DFT results

| compound | symmetry | method | result |
|---|---|---|---|
| Ca₁₆Hf₁₅TeO₄₈ | P1 | r²SCAN | unit cell volume (80 atoms) 1021 Å³ |
| Cs₂Rb₄Mn₂O₅ | P4₂/mnm | r2SCAN+U | unit-cell volume 624.0 Å³; number of atoms in the cell 26 |